r2SCAN+rVV10 run on GaC2H6TeI (P1, no. 1) finished: volume = 15.7 Å³ per atom
AM05 run on LuZnGa3 (I4mm, no. 107), lattice fixed to that of LaZnGa3 finished: calculated band gap = 0.00 eV